First-principles data

| Crystal | Space group | Theory | Largest spin moment within a sphere [μB] |
|---|---|---|---|
| RuNiLi4O6 | C2, no. 5 | r²SCAN+U | 1.50 |